DFT results

DFT-r2SCAN run on hexagonal Si2W finished: compliances at 0 K (S11 + S12) = 2.29 1/TPa, compliances at 0 K (S13) = -0.77 1/TPa, compliances at 0 K (S33) = 2.79 1/TPa